Calculated properties

formula  space group  method  ω_upper/ω_lower for the first phonon band gap (PBEsol, 1 if none)  E_ZPE from PBEsol phonons [meV/atom]  PBEsol vibrational entropy S_vib at 298 K [J/(mol K)]
Mg2ThSiN4  I-42m  PBEsol, harmonic  1.05  75.5  140.8